tetragonal LaGaN2 [I-42d, #122] was studied in MPB, on r²SCAN with the gap of HSE06, where its minimum pitch between two waveguides at 532 nm equals 507 nm.